Calculations on Rb2Hg2PdBr8 (C2/m) with r²SCAN + SOC (remark: The undoped crystal's own electrons and holes change the coefficient by 10 μV/K or more up to 10¹⁸ per cm³ at 900 K, and the second set's often at heavier doping and lower temperature too. Those values hang on the gap, and on giving electrons and holes the same relaxation time. r2SCAN usually makes a gap too narrow; The holes are so heavy that they may hop rather than move in bands, which the calculation assumes) yield a relaxation-time-normalized electrical conductivity of the undoped crystal along its most conductive axis at 900 K of 0.0022 ×10¹⁸ per Ω m s, an undoped σ/τ along the second-best conducting axis at 900 K of 0.00021 ×10¹⁸ per Ω m s and a smallest eigenvalue of the σ/τ tensor at zero doping and 900 K of 7.5e-05 ×10¹⁸ per Ω m s.
With r²SCAN + SOC, we obtain for CuNb13O33 (C2/m) (remark: The undoped crystal's own electrons and holes change the coefficient by 10 μV/K or more up to 10¹⁹ per cm³ at 900 K, and the second set's often at heavier doping and lower temperature too. Those values, of which some even have their sign reversed, hang on the gap, and on giving electrons and holes the same relaxation time. r2SCAN usually makes a gap too narrow. HSE06 gives these bands a gap of 1.95 eV; The holes are so heavy that they may hop rather than move in bands, which the calculation assumes) an undoped conductivity σ divided by scattering time τ at 600 K of 0.00048 ×10¹⁸ per Ω m s and an undoped conductivity σ divided by scattering time τ at 900 K of 0.015 ×10¹⁸ per Ω m s.
Calculations on RhSbS4 (C2/m) with r²SCAN + SOC (remark: The undoped crystal's own electrons and holes change the coefficient by 10 μV/K or more up to 10¹⁸ per cm³ at 900 K, and the second set's often at heavier doping and lower temperature too. Those values hang on the gap, and on giving electrons and holes the same relaxation time. r2SCAN usually makes a gap too narrow. HSE06 gives these bands a gap of 1.69 eV) yield a relaxation-time-normalized electrical conductivity of the undoped crystal along its most conductive axis at 600 K of 9e-05 ×10¹⁸ per Ω m s, a relaxation-time-normalized electrical conductivity of the undoped crystal along its most conductive axis at 900 K of 0.011 ×10¹⁸ per Ω m s, an undoped σ/τ along the second-best conducting axis at 600 K of 4.8e-05 ×10¹⁸ per Ω m s, an undoped σ/τ along the second-best conducting axis at 900 K of 0.0054 ×10¹⁸ per Ω m s, a smallest eigenvalue of the σ/τ tensor at zero doping and 600 K of 3.6e-05 ×10¹⁸ per Ω m s and a smallest eigenvalue of the σ/τ tensor at zero doping and 900 K of 0.0033 ×10¹⁸ per Ω m s.
Calculations on ZrTe5 (Cmcm) with r²SCAN + SOC (remark: The undoped crystal's own electrons and holes change the coefficient by 10 μV/K or more up to 10¹⁹ per cm³ at 300 K, up to 10²⁰ at 600 K and up to 10²⁰ at 900 K, and the second set's often at heavier doping and lower temperature too. Those values, of which some even have their sign reversed, hang on the gap, and on giving electrons and holes the same relaxation time. r2SCAN usually makes a gap too narrow. HSE06 gives these bands a gap of 0.07 eV) yield an intrinsic electrical conductivity in the c direction divided by the relaxation time at 300 K of 1.6 ×10¹⁸ per Ω m s, an intrinsic electrical conductivity in the c direction divided by the relaxation time at 600 K of 8.2 ×10¹⁸ per Ω m s and an intrinsic electrical conductivity in the c direction divided by the relaxation time at 900 K of 20 ×10¹⁸ per Ω m s.
With HSE06 + SOC, we obtain for CdSbP (C2) a relaxation-time-normalized electrical conductivity of the undoped crystal along its most conductive axis at 600 K of 0.015 ×10¹⁸ per Ω m s, a relaxation-time-normalized electrical conductivity of the undoped crystal along its most conductive axis at 900 K of 0.25 ×10¹⁸ per Ω m s, an undoped σ/τ along the second-best conducting axis at 600 K of 0.0071 ×10¹⁸ per Ω m s, an undoped σ/τ along the second-best conducting axis at 900 K of 0.13 ×10¹⁸ per Ω m s, a smallest eigenvalue of the σ/τ tensor at zero doping and 600 K of 0.0021 ×10¹⁸ per Ω m s and a smallest eigenvalue of the σ/τ tensor at zero doping and 900 K of 0.045 ×10¹⁸ per Ω m s.
Calculations on AgInSeS (Cc) with HSE06 + SOC yield an undoped conductivity σ divided by scattering time τ at 900 K of 0.0026 ×10¹⁸ per Ω m s.
With r²SCAN + SOC, we obtain for As2P (C2/m) (remark: The undoped crystal's own electrons and holes change the coefficient by 10 μV/K or more up to 10¹⁸ per cm³ at 900 K, and the second set's often at heavier doping and lower temperature too. Those values hang on the gap, and on giving electrons and holes the same relaxation time. r2SCAN usually makes a gap too narrow. HSE06 gives these bands a gap of 1.47 eV) an undoped conductivity σ divided by scattering time τ at 600 K of 0.00016 ×10¹⁸ per Ω m s and an undoped conductivity σ divided by scattering time τ at 900 K of 0.013 ×10¹⁸ per Ω m s.
Calculations on RhSbAs (P21/c) with HSE06 + SOC yield a relaxation-time-normalized electrical conductivity of the undoped crystal along its most conductive axis at 300 K of 6e-05 ×10¹⁸ per Ω m s, a relaxation-time-normalized electrical conductivity of the undoped crystal along its most conductive axis at 600 K of 0.061 ×10¹⁸ per Ω m s, a relaxation-time-normalized electrical conductivity of the undoped crystal along its most conductive axis at 900 K of 0.79 ×10¹⁸ per Ω m s, an undoped σ/τ along the second-best conducting axis at 300 K of 3e-05 ×10¹⁸ per Ω m s, an undoped σ/τ along the second-best conducting axis at 600 K of 0.034 ×10¹⁸ per Ω m s and an undoped σ/τ along the second-best conducting axis at 900 K of 0.48 ×10¹⁸ per Ω m s.